Computed values

K1 Te3 V3 (space group P-6, hexagonal) / PBEsol / magnetic moment per formula unit 1.64 μB
Al1 Ge8 P1 (space group Imm2, orthorhombic) / B3LYP / net magnetic moment 0.00 μB/formula unit
Ca1 Ru1 Se5 Si1 (space group P212121, orthorhombic) / r²SCAN / magnetic moment 0.00 μB per formula unit
Eu2O3 (europium sesquioxide) (space group R-3c, rhombohedral) / r²SCAN / magnetic moment per formula unit 12.0 μB